DFT results

formula	symmetry	functional	density of states within about 0.4 eV of the Fermi energy [states/eV per atom]
intermetallic Pd3AgCu4In4	P3m1	DFT (PBEsol)	0.332